Computed values

TeMoO6 (P4/mmm, No. 123) was studied in DFT (PBE), where its volume of the conventional unit cell equals 118.0 Å³ and its number of formula units Z equals 1.
Within DFT-LDA, TiGeSi (Fdd2, No. 43) is found to have a volume of the conventional unit cell (24 atoms) of 343.8 Å³.
RbPN2 (I-42d, No. 122) was studied in r2SCAN meta-GGA, where its volume of the conventional unit cell equals 209.4 Å³ and its number of formula units Z equals 4.
Ru2CuSn (Pma2, No. 28) was studied in r2SCAN meta-GGA, where its volume of the conventional unit cell equals 1170 Å³ and its number of atoms in the cell equals 80.
Zr2PdAl3 (R-3m, No. 166) was studied in r²SCAN+SOC, where its volume of the conventional unit cell (hexagonal axes) equals 312.0 Å³ and its number of atoms in the cell equals 18.
Within r2SCAN meta-GGA, Na2Pb2S3 (C2/m, No. 12) is found to have a volume of the conventional unit cell of 402.2 Å³ and a number of atoms in the cell of 14.
Within r²SCAN+rVV10, EuS2O3 (C2/m, No. 12) is found to have a volume of the conventional unit cell (24 atoms) of 398.2 Å³.
indium(III) nitride was studied in DFT (PBEsol), where its volume of the conventional unit cell equals 61.59 Å³ and its number of atoms in the cell equals 4.